Calculated properties

* SiH2 (P21/m): r2SCAN+rVV10 c_v at 298 K 1.27 J g⁻¹ K⁻¹
* Ag₂Ga₂SeS₃ (C2): r2SCAN c_v at 298 K 0.347 J g⁻¹ K⁻¹
* RbCd(CO₃)F (P-6c2): r2SCAN c_v at 298 K 0.463 J g⁻¹ K⁻¹
* Ca2GeB2O7 (P-421m): r2SCAN c_v at 298 K 0.673 J g⁻¹ K⁻¹